Calculated properties

At the MPB, on r2SCAN with the gap of HSE06 level, orthorhombic perovskite calcium titanate shows a min. wavelength for anomalous dispersion (negative β2) in a waveguide of 693 nm.